Compound, Symmetry, Theory, Result
InAuTe2, "I-42d, No. 122", r²SCAN+rVV10, unit-cell volume (16 atoms) 524.3 Å³
Sn3GeTe4, "R3m, No. 160", r²SCAN+rVV10, unit-cell volume (hexagonal axes) 748.3 Å³; number of atoms in the cell 24; volume per atom 31.18 Å³
β-silicon carbide, -, PET-OMAD-S+D3(BJ) (machine-learned potential), unit-cell volume 81.31 Å³; number of formula units Z 4
BiCsN, "C2/m, No. 12", r²SCAN+SOC, unit-cell volume (12 atoms) 452.3 Å³
PdC6, "P6/mmm, No. 191", DFT (PBEsol), unit-cell volume (Z = 1) 66.03 Å³; volume per atom 9.432 Å³
Ga3InLa4O12, "P-1, No. 2", PET-OMat-S (machine-learned potential), unit-cell volume 257.3 Å³; number of formula units Z 1; volume per atom 12.86 Å³
Cu2RuW, "Ama2, No. 40", DFT (r2SCAN), unit-cell volume 210.6 Å³; number of formula units Z 4
PdTeI, "P42/mmc, No. 131", DFT (r2SCAN), unit-cell volume 364.2 Å³; number of formula units Z 4
Al3Ir2RuSc3, "P-62m, No. 189", DFT (r2SCAN), unit-cell volume (Z = 1) 150.4 Å³
Al4N3P, "R3m, No. 160", MS0, unit-cell volume (hexagonal axes) 299.1 Å³; number of formula units Z 3
TaCu5, P4/mmm, DFT (PBEsol), unit-cell volume 74.60 Å³; number of atoms in the cell 6
trigonal Te, P3121, hybrid DFT (HSE06), unit-cell volume (3 atoms) 107.4 Å³
Zn3CS, "R32, No. 155", rev-vdW-DF2, unit-cell volume (hexagonal axes) 479.9 Å³; number of formula units Z 6; volume per atom 16.00 Å³
SnAlMn4Ge, "P4/nmm, No. 129", DFT (r2SCAN), unit-cell volume 219.7 Å³; number of formula units Z 2
MgPb2Zn3S6, P4/mmm, PET-MAD-S 1.6 (machine-learned potential), unit-cell volume 252.5 Å³; number of formula units Z 1
TiYN, "P4/nmm, No. 129", DFT (PBEsol), unit-cell volume 94.07 Å³; number of atoms in the cell 6